| Crystal | Space group | System | Functional | Remark | Result | experiment |
|---|---|---|---|---|---|---|
| tetragonal Al3 La2 Pd4 Sn1 | P-4m2 | - | r2SCAN | - | absorption of a small sphere in water (400 to 700 nm) 30 μm²/μm³; absorption of a small sphere in water (700 to 1350 nm) 5.1 μm²/μm³ | - |
| F-43m ZnTe(110) on P63/mmc BN(0001), fit 2 | - | - | r2SCAN+rVV10 | - | work of separation 0.220 J/m²; shortest distance across 3.58 Å; interface dipole 0.206 eV | - |
| orthorhombic Si1 Te1 | Cmc2_1 | - | r2SCAN+rVV10 | - | computed band gap 0.66 eV | Si1 Te1 (amorphous): optical gap 1.24 eV (mobility edge to mobility edge transition, pump-probe reflectivity) |
| tetragonal In3 Zr1 | I4/mmm | - | HSE06 | - | lowest optical phonon at the zone centre (negative if imaginary) 78.15 cm⁻¹ | - |
| BaTcF6 | R-3 | - | r2SCAN | - | magnetisation 0.30 T | - |
| Mo3MnB4 | Pm | - | r2SCAN | - | magnetic moment 0.00 μB/atom | - |
| tetragonal Na2 Ni1 O2 Rb1 | I4/mmm | - | r2SCAN | - | energy above hull 21 meV/atom; cohesive energy 3.40 eV/atom; density 3.65 g/cm³ | - |
| rhombohedral Ag1 Ca4 Pt2 | R-3m | - | r2SCAN | - | electrons per atom (filled shells, Pt 5d) 9.5; band centre from the Fermi level (filled shells, Pt 5d) -3.04 eV; electrons per atom (filled shells, Ag 4d) 9.9; band centre from the Fermi level (filled shells, Ag 4d) -5.37 eV | - |
| YCo4Sn2Ge4 | I-42m | - | r2SCAN | - | states at the Fermi level 0.36 per eV per atom | - |
| rhombohedral As2 S2 Se1 | R-3m | - | r2SCAN+rVV10 | - | computed layer band gap 1.10 eV; computed layer least direct gap 1.34 eV | - |
| monoclinic Cu1 Ir1 O6 Sr3 | C2/c | - | r2SCAN | - | gap slope with pressure -1.8 meV/GPa; computed gap slope with log volume 0.20 eV; computed least direct gap slope with log volume 0.20 eV; log moment slope with log volume 0.24; hydrostatic bulk modulus 110 GPa | - |
| trigonal Al2 C2 Nb1 Zr3 | P-3m1 | P-3m1 site ordering, fraction of unlike pairs = 0% | MS0 | doubtful: it includes the strain energy of another functional's geometry | energy relative to the P3m1 order 8.780 meV/atom | - |
| amorphous Hf44Ba27Si20Al9 oxide | - | - | r2SCAN+rVV10 | a learned potential made the glass; this method failed its lab check; its conductivities tend to be low | Allen-Feldman thermal conductivity at 300 K 0.531 W/(m K); thermal diffusivity at 300 K 0.259 mm²/s | - |
| tetragonal ordered Cd0.5Zn0.5SiAs2 | I-4 | - | r2SCAN | - | computed widest gap near the Fermi level 1.298 eV; computed gap between filled and empty levels 1.298 eV | - |
| ZrMo3 | P4/mmm | - | r2SCAN | - | reflectance (450 nm) 56 %; reflectance (550 nm) 56 %; reflectance (633 nm) 64 %; reflectance (650 nm) 64 % | - |
| LaCuSe2 | P21/c | - | r2SCAN + SOC | - | undoped Seebeck coefficient with scattering by density of states (600 K) -61 μV/K; undoped Seebeck coefficient with scattering by density of states (900 K) -56 μV/K | - |
| ZrTiCu | P4/mmm | - | r2SCAN | - | mean Bader charge (Zr) 0.41 e; mean Bader charge (Ti) 0.81 e; mean Bader charge (Cu) -1.22 e | - |
| TaN(110)/1L-BiOI junction | - | - | r2SCAN+rVV10 | the sheet didn't stay whole | unrelaxed work of separation 1.154 J/m²; spacing 2.653 Å | - |
| rhombohedral Ag1 Au3 Bi4 O8 | R-3m | - | HSE06 | doubtful | formation energy -0.61 eV/atom | - |
| tetragonal Fe1 Ru3 Si2 | P4/mmm | - | r2SCAN | - | plasma frequency 4.69 eV; rms Fermi velocity 5.91 ×10⁵ m/s; resistivity times mean free path 14.9 ×10⁻¹⁶ Ω m²; lowest plasma frequency 1.94 eV; highest plasma frequency 5.57 eV; resistivity times mean free path along best axis 10.5 ×10⁻¹⁶ Ω m² | - |
| Y12Fe6Zn | Im-3 | - | r2SCAN + SOC | - | spin magnetisation 0.22 T | - |
| Ni(100)/1L-BiOI junction | - | - | r2SCAN+rVV10 with HSE06 band edges | this method failed a lab check: a barrier's change between two contacts, against spectra | hole barrier 2.52 eV | - |
| P6/mmm LaCu2(0001) on R-3 CaSnO3(0001) | - | - | r2SCAN+rVV10 | - | shortest distance across 2.40 Å; interface dipole 2.94 eV | - |
| monoclinic B8 La2 O15 | P2/c | - | r2SCAN | - | rms displacement along one axis at 298 K (La) 0.068 Å; rms displacement along one axis at 298 K (B) 0.059 Å; rms displacement along one axis at 298 K (O) 0.066 Å | - |
| trigonal B1 W2 | P3_221 | - | r2SCAN | - | magnetic moment 0.00 μB/atom | - |
| trigonal Mo3 Nb2 W4 | P-3m1 | - | MS-B86bl | - | density of states within about 0.2 eV of the Fermi level 0.473 states/eV per atom | - |
| orthorhombic Ag1 Mg2 Pd1 Sb1 Sn1 | Pmm2 | - | r2SCAN+rVV10, from the optical spectrum | - | plasma energy of the free electrons 5.57 eV | - |
| MoO3 | Cmcm | - | r2SCAN+rVV10 shifted to the HSE06 gap | - | computed onset above band gap 0.95 eV; onset of direct absorption at 10 per μm 2.19 eV; efficiency of an ideal solar cell 0.5 μm thick by direct absorption 9.8 % | - |
| orthorhombic Ag2 S4 Sn1 Ti1 | Pmn2_1 | - | r2SCAN | - | hole mass (along a) 0.64 m_e; hole mass (along b) 2.1 m_e; hole mass (along c) 9.0 m_e | - |
| orthorhombic Hg3 Sn3 Th2 | Pmmm | - | r2SCAN | - | density 11.32 g/cm³; energy above competing phases 9 meV/atom; cohesive energy 3.28 eV/atom; states at Fermi level 0.55 per eV per atom | - |
| tetragonal B2 Fe2 Gd1 | I4/mmm | - | r2SCAN | - | field gradient Vzz (B) 0.84 ×10²¹ V/m²; field gradient's asymmetry (B) 0.00; quadrupole coupling size (B) 0.821 MHz; highest NQR line (B) 0.410 MHz | - |
| fluorite CeO2 | - | substitutional Cl impurity at the O site (Cl(O)), in the growth limit that most favours this defect | r2SCAN with HSE06 band edges | further charges may be stable | formation energy with Fermi level at valence band top (charge +1) -0.20 eV | - |